First-principles data

La3AgAl3Ge2 in P-62m, No. 189 was studied in r²SCAN, where its interband ε2 (0.5 eV) equals 29, its interband ε2 (0.75 eV) equals 28, its interband ε2 (1 eV) equals 42, its interband ε2 (1.25 eV) equals 35, its interband ε2 (1.5 eV) equals 29 and its interband ε2 (2 eV) equals 25. Within r2SCAN+rVV10, YAg2Sn3Se6 in C2/m, No. 12 is found to have an interband ε2 (0.5 eV) of 22, an interband ε2 (0.75 eV) of 8.5, an interband ε2 (1 eV) of 2.3, an interband ε2 (1.25 eV) of 2.7, an interband ε2 (1.5 eV) of 4.1 and an interband ε2 (2 eV) of 7.6. La3Cu2In7 in R-3m, No. 166 was studied in r²SCAN, where its interband ε2 (3 eV) equals 17 and its interband ε2 (5 eV) equals 6.0. Within r²SCAN, Sr2Ga7Si in P-4m2, No. 115 is found to have an interband ε2 (0.5 eV) of 41, an interband ε2 (0.75 eV) of 26, an interband ε2 (1 eV) of 20, an interband ε2 (1.25 eV) of 25, an interband ε2 (1.5 eV) of 24 and an interband ε2 (2 eV) of 26. Ba5SrAs4 in Immm was studied in r2SCAN+rVV10, where its interband ε2 (3 eV) equals 7.9 and its interband ε2 (5 eV) equals 5.4. YAu2Zn3 in C2/m, No. 12 was studied in r²SCAN, where its interband ε2 (3 eV) equals 12 and its interband ε2 (5 eV) equals 6.4. Within r²SCAN, Zr2CdIn in Cmmm, No. 65 is found to have an interband ε2 (3 eV) of 14 and an interband ε2 (5 eV) of 9.5. Pd7InBi2 in I4/mmm was studied in r²SCAN, where its interband ε2 (0.5 eV) equals 64, its interband ε2 (0.75 eV) equals 62, its interband ε2 (1 eV) equals 46, its interband ε2 (1.25 eV) equals 36, its interband ε2 (1.5 eV) equals 31 and its interband ε2 (2 eV) equals 20. Within r²SCAN, ordered Hf0.5Ti2.5Ru2 in P4/mmm, No. 123 is found to have an interband ε2 (3 eV) of 25 and an interband ε2 (5 eV) of 13. CaRhPtSi2 in I-4m2, No. 119 was studied in r²SCAN, where its interband ε2 (0.5 eV) equals 39, its interband ε2 (0.75 eV) equals 42, its interband ε2 (1 eV) equals 37, its interband ε2 (1.25 eV) equals 23, its interband ε2 (1.5 eV) equals 21 and its interband ε2 (2 eV) equals 14. Within r²SCAN, MgRh3In2 in Cmmm, No. 65 is found to have an interband ε2 (3 eV) of 10 and an interband ε2 (5 eV) of 8.4. Within r²SCAN, Sr5In4Sn in P4/mmm is found to have an interband ε2 (3 eV) of 5.6 and an interband ε2 (5 eV) of 4.5. ordered Sc3SiSe1.5S0.5 in C2/m, No. 12 was studied in r²SCAN, where its interband ε2 (3 eV) equals 8.4 and its interband ε2 (5 eV) equals 7.8. Pt7InSn2Bi2 in I4/mmm was studied in r²SCAN, where its interband ε2 (3 eV) equals 11 and its interband ε2 (5 eV) equals 6.3. La3Pd3Al8 in Immm, No. 71 was studied in r²SCAN, where its interband ε2 (0.5 eV) equals 39, its interband ε2 (0.75 eV) equals 40, its interband ε2 (1 eV) equals 38, its interband ε2 (1.25 eV) equals 36, its interband ε2 (1.5 eV) equals 34 and its interband ε2 (2 eV) equals 26. Within r2SCAN+rVV10, BaSrPd2As2 in P-3m1 is found to have an interband ε2 (0.5 eV) of 1.8, an interband ε2 (0.75 eV) of 8.5, an interband ε2 (1 eV) of 22, an interband ε2 (1.25 eV) of 7.3, an interband ε2 (1.5 eV) of 6.5 and an interband ε2 (2 eV) of 6.0.